According to r2SCAN, Sr2PdAuAs2 (P-6m2) has a nearest neighbours (Au–As) of 2.53 Å, a nearest neighbours (Pd–As) of 2.53 Å and a nearest neighbours (Sr–Pd) of 3.30 Å.
At the HSE06 level, monoclinic FeRbS$_2$ (#15) shows a magnetic moment of 0.00 μB per atom.
According to r2SCAN, a film of ErSi on 3C-SiC (100) has an interface energy of 1.94 J/m².
According to r2SCAN+rVV10, Y8SiBi5 (I-4) has a states at the Fermi level of 0.48 per eV per atom.